crystal & space group & functional & remark & result \\
\hline
LiZnIn$_3$Bi$_4$ & P-42m & r2SCAN+rVV10 & - & total magnetic moment per formula unit 0.00 μB \\
CoTa$_3$S$_6$ & P6$_3$22 & r2SCAN & - & total spin moment 0.00 μB per formula unit \\
D03 trimanganese silicide & - & PBEsol & doubtful & magnetic moment per formula unit 1.07 μB \\
Tl$_2$ZnSe$_4$ & Fd-3m & HSE06+D3 & - & magnetic moment 0.00 μB per formula unit \\